Computed values

1. NbP4S10Cl5 (P-1): r²SCAN+rVV10 E_hull 0.0 meV/atom, cohesion energy 3.54 eV atom⁻¹, volumetric mass density 2.39 g/cm^3
2. CaLiSb (No. 62), free holes: HSE06 with spin–orbit coupling peak thermoelectric power factor per relaxation time at room temperature 2.9 ×10¹⁰ W/(m K² s), peak thermoelectric power factor per relaxation time at 600 K 9.6 ×10¹⁰ W/(m K² s), peak thermoelectric power factor per relaxation time at 900 K 18 ×10¹⁰ W/(m K² s)
3. Fe₃CoAgCa₃O₁₂ (No. 146), (101̄7) face: r²SCAN specific surface energy 0.94 J/m²
4. UHg₂Ag₂S₆ (No. 12): r²SCAN+rVV10 V/N 23.2 A^3/atom
5. WLuO₄ (No. 13): r²SCAN+U average linear thermal expansion coefficient at 100 K 3.4 ppm/K, average linear thermal expansion coefficient at 200 K 5.8 ppm/K, average linear thermal expansion coefficient at room temperature 7.0 ppm/K, average linear thermal expansion coefficient at 400 K 7.6 ppm/K, average linear thermal expansion coefficient at 500 K 8.0 ppm/K, average linear thermal expansion coefficient at 700 K 8.3 ppm/K
6. Pd₅Ba₂Ge₄ (No. 64): r²SCAN reflectivity for light of wavelength 450 nm 39 %, reflectivity for light of wavelength 550 nm 43 %, reflectivity for light of wavelength 633 nm 48 %, reflectivity for light of wavelength 650 nm 49 %
7. cubic ZrN(100) on an orthorhombic ZnSiN₂(010) substrate: r²SCAN+rVV10 minimum distance across the interface d_min 1.84 angstrom, interface dipole potential -2.66 eV
8. orthorhombic RuB₂(110)/tetragonal ZnGeAs₂(110) stack: r²SCAN+rVV10 with HSE06 band edges (remark: this method failed a lab check: a barrier's change between two metals on one substrate) Schottky barrier height for electrons 0.419 eV, Schottky barrier height for holes 0.602 eV
9. cadmium tetraphosphide (CdP₄) (No. 14), C(P), on the 4e position, fractional coordinates 0.4, 0.6, 0.1: r²SCAN with HSE06 band edges number of unpaired electrons (q = 0) 1, number of unpaired electrons (q = -1) 0.00
10. Tl₅AsTe (No. 11): r²SCAN+rVV10 intraband plasma frequency 1.14 eV, rms electron group velocity at EF 3.08 ×10⁵ m/s, ρλ 132 ×10⁻¹⁶ Ω m², minimum plasma frequency 0.85 eV, ωp,max 1.32 eV, product of resistivity and electron mean free path along the most favourable axis 100 ×10⁻¹⁶ Ω m²
11. Ba2Au3Zn4Al (P-4m2): r²SCAN unscreened Drude plasma frequency ħω_p 4.04 eV, minimum unscreened ħω_p over polarizations 2.80 eV, lowest-energy plasmon 9.50 eV, LSPR quality factor −ε′/ε″ (λ = 633 nm) 0.67, fraction of incident sunlight absorbed by an opaque specimen 33 %, T_lum (film thickness 10 nm) 28 %
12. LuₓGd₁₋ₓTaO₄ (x = 0.75) (No. 13), random solid solution: r²SCAN mixing enthalpy 2.3 meV/atom, symmetric Margules parameter W 0.074 eV per shared site, net spin magnetization 0.00 μB/atom, volumetric mass density 9.52 g/cm^3, unit-cell volume increase over the Vegard value 0.0 %
13. NaBa₂O₃ (No. 71): GGA-PBEsol (remark: without LO-TO splitting) ω_max(Γ) 498 1/cm
14. Zr₂ScN₃ (No. 71): r²SCAN plasma frequency 6.9 eV, ⟨v_F²⟩^(1/2) 0.93 ×10⁶ m/s, ω_log 37 meV, Allen–Dynes root-mean-square phonon frequency ω2 44 meV, EPC constant λ × second moment of the phonon energy ⟨ω²⟩ 1000 meV², λ-weighted median phonon energy 35 meV
15. Sr2CoGaO5 (P1): r²SCAN+U V/N 13.2 A^3/atom
16. Pt₃Co₄Fe (No. 71): r²SCAN magnetic moment on the iron atom 3.34 μ_B
17. AlB2-type tantalum diboride (No. 191), (101̄0) in-plane biaxial strain of -1.5%: GGA-PBEsol computed band gap 0.00 eV; vs observed: unstrained TaB2 (P6/mmm): band gap 0 eV (metallic, no gap)
18. Rh₅FeTi₄ (No. 123): r²SCAN imaginary part of the interband dielectric function at 3 eV 23, imaginary part of the interband dielectric function at 5 eV 11
19. Nb₅RaO₈ (No. 83): r²SCAN mean net atomic charge of Ra from Bader analysis 1.67 e, mean net atomic charge of Nb from Bader analysis 1.74 e, mean net atomic charge of O from Bader analysis -1.30 e
20. TlKO₂ (No. 166): r²SCAN occupation n_3p per K atom 5.9, normalized first moment of the occupied K 3p projected density of states about the VBM -12.18 eV, occupation n_6s per Tl atom 0.8, normalized first moment of the occupied Tl 6s projected density of states about the VBM -4.74 eV, occupation n_6p per Tl atom 0.7, normalized first moment of the occupied Tl 6p projected density of states about the VBM -2.21 eV
21. scandium(III) sulfide (Sc₂S₃) (No. 70), substitutional vanadium on the scandium site (site 1 of 2), on 1 of 16 sublattice sites: GGA-PBEsol (remark: doubtful) computed widest band gap in the vicinity of the Fermi level 0.298 eV; vs observed: undoped Sc2S3 (Fddd): band gap 2.8 eV
22. ZnPd₂Y (No. 194): r²SCAN imaginary part of the interband dielectric function at 3 eV 10, imaginary part of the interband dielectric function at 5 eV 5.8
23. strontium titanate (SrTiO₃) (No. 74), Ni(Ti): r²SCAN with HSE06 band edges (remark: further charges may be stable; By its imaginary polar vibration the perfect crystal would distort at 0 K, and these numbers are for the undistorted form) number of unpaired electrons (q = 0) 0.00, number of unpaired electrons (q = -2) 2
24. tetragonal Ta₃B₂(100) on a tetragonal La₂O₂Te(101) substrate: r²SCAN+rVV10 minimum distance across the interface d_min 1.96 angstrom, interface dipole potential 2.00 eV